## La3AgAl2 [P4/mmm]
r²SCAN results
energy above hull: 56 meV/atom
cohesive energy: 3.98 eV/atom
states at Fermi level: 0.56 per eV per atom
unenhanced Sommerfeld coefficient: 7.92 mJ/(mol K²)
density: 5.79 g/cm³

## AuZn3 [P63/mmc]
r²SCAN results
energy above hull: 20 meV/atom
cohesive energy: 2.12 eV/atom
states at Fermi level: 0.20 per eV per atom
unenhanced Sommerfeld coefficient: 1.84 mJ/(mol K²)
density: 10.13 g/cm³
formation energy with spin-orbit coupling: -0.179 eV/atom
expt.: AuZn3 (Pm-3n): formation enthalpy = -93.8 kJ/mol (298 K)

## Pb15TiO17 [Pmm2]
r2SCAN+rVV10 results
isochoric heat capacity (50 K): 244 J/(mol K)
isochoric heat capacity (100 K): 416 J/(mol K)
isochoric heat capacity (200 K): 627 J/(mol K)
isochoric heat capacity (298 K): 716 J/(mol K)
isochoric heat capacity (600 K): 792 J/(mol K)
isochoric heat capacity (1000 K): 812 J/(mol K)

## TaNbN2 [Pmm2]
PBEsol+DMFT results
electronic heat capacity coefficient γ: 0.328 mJ/(mol K²)

## Zr2MnCoIr2Al2 [P-4m2]
r²SCAN results
energy above hull: 57 meV/atom
cohesive energy: 5.86 eV/atom
states at Fermi level: 0.26 per eV per atom
unenhanced Sommerfeld coefficient: 4.96 mJ/(mol K²)
density: 9.77 g/cm³
formation energy with spin-orbit coupling: -0.759 eV/atom

## Sr2In3Ga4Al [P-4m2]
r²SCAN results
energy above hull: 49 meV/atom
cohesive energy: 2.97 eV/atom
states at Fermi level: 0.22 per eV per atom
unenhanced Sommerfeld coefficient: 5.1 mJ/(mol K²)
density: 5.69 g/cm³

## PaCuGe [P-6m2]
r²SCAN results
energy above hull: 7 meV/atom
cohesive energy: 5.12 eV/atom
states at Fermi level: 0.37 per eV per atom
unenhanced Sommerfeld coefficient: 2.64 mJ/(mol K²)
density: 10.73 g/cm³
formation energy with spin-orbit coupling: -0.437 eV/atom

## TaV2N(010) surface [C2/m], 8.7-Å-thick slab
PBEsol+DMFT results
electronic heat capacity coefficient γ: 7.944 mJ/(mol K²)

## SrCu3S3 [R-3]
r²SCAN results
energy above hull: 39 meV/atom
cohesive energy: 4.05 eV/atom
states at Fermi level: 0.59 per eV per atom
unenhanced Sommerfeld coefficient: 9.80 mJ/(mol K²)
density: 4.64 g/cm³

## SrGeF6 [R-3]
r²SCAN results
vibrational entropy (50 K): 36.8 J/(mol K)
vibrational entropy (100 K): 80.0 J/(mol K)
vibrational entropy (200 K): 156.0 J/(mol K)
vibrational entropy (298 K): 216.0 J/(mol K)
vibrational entropy (600 K): 340.8 J/(mol K)
vibrational entropy (1000 K): 439.2 J/(mol K)

## RuCo4Ag3 [P1]
PBEsol+DMFT results
electronic heat capacity coefficient γ: 124.32 mJ/(mol K²)

## A15 V3Au
r²SCAN results
mean linear thermal expansion coefficient at 300 K: 7.733 10⁻⁶/K
mean Grüneisen parameter at 300 K: 1.704
heat capacity at constant pressure at 300 K: 98.36 J/(mol K)
entropy at 298.15 K: 126.60 J/(mol K)